DFT results

| formula | symmetry | theory | remark | result |
|---|---|---|---|---|
| Ba<sub>3</sub>TiSn<sub>2</sub>O<sub>9</sub> | P-3m1, #164 | SevenNet-l3i5 (machine-learned potential) | - | unit-cell volume 212.1 Å³; number of formula units Z 1 |
| ZrO2 | Pca21 | DFT (PBE) | - | unit cell volume (Z = 4) 139.3 Å³; volume per atom 11.61 Å³ |
| MgMnPt<sub>2</sub> | Cmmm, #65 | DFT (PBEsol) | doubtful: it relaxed to a cell whose proportions differ from the given one's by over 8% | volume of the unit cell 119.2 Å³; number of formula units Z 2 |
| CrB-type niobium monoboride | - | DFT (PBEsol) | - | unit cell volume (Z = 4) 89.50 Å³ |
| GaB<sub>2</sub>Al<sub>3</sub>N<sub>6</sub> | P31m, #157 | PET-OMat-S (machine-learned potential) | - | volume of the unit cell 109.1 Å³; number of atoms in the cell 12 |
| RbAuCl<sub>2</sub> | C2/m, #12 | r2SCAN+rVV10 | - | cell volume V 237.8 Å³; number of formula units Z 2; volume per atom 29.73 Å³ |
| W<sub>4</sub>Ge<sub>3</sub> | P6<sub>3</sub>/mmc, #194 | r2SCAN meta-GGA | - | volume of the unit cell (14 atoms) 227.2 Å³ |
| gadolinium metaborate | R3, #146 | r2SCAN meta-GGA | - | unit cell volume (hexagonal axes, 30 atoms) 247.2 Å³ |
| GaAlP<sub>2</sub> | R3m, #160 | PET-OMAD-S (machine-learned potential) | - | unit cell volume (hexagonal axes) 243.5 Å³; number of formula units Z 3; volume per atom 20.29 Å³ |
| Sc<sub>2</sub>Zn | I4/mmm, #139 | MACE-MPA-0 (machine-learned potential) | - | unit cell volume 126.1 Å³; number of formula units Z 2 |
| GeSi<sub>5</sub> | Imm2, #44 | DFT (PBEsol) | - | volume of the unit cell (12 atoms) 245.4 Å³ |
| Cr<sub>3</sub>FeS<sub>4</sub> | I-42m, #121 | r2SCAN meta-GGA | doubtful: the cell isn't fully relaxed | unit cell volume (16 atoms) 331.4 Å³ |
| Hf2IrPtCu2Al2 | P-4m2 | PET-MAD-S 1.6 (machine-learned potential) | - | cell volume 123.2 Å³; number of formula units Z 1; volume per atom 15.40 Å³ |
| In<sub>2</sub>SnO<sub>4</sub> | P2<sub>1</sub>/c, #14 | r2SCAN+rVV10 | - | volume of the conventional unit cell 822.6 Å³; number of formula units Z 8; volume per atom 14.69 Å³ |
| MgSc<sub>2</sub>O | R-3m, #166 | r2SCAN meta-GGA | - | unit-cell volume (hexagonal axes) 206.9 Å³; number of atoms in the cell 12 |
| CdCuO<sub>2</sub> | P4/mmm, #123 | PBE+D3(BJ) | - | unit-cell volume (Z = 1) 46.63 Å³ |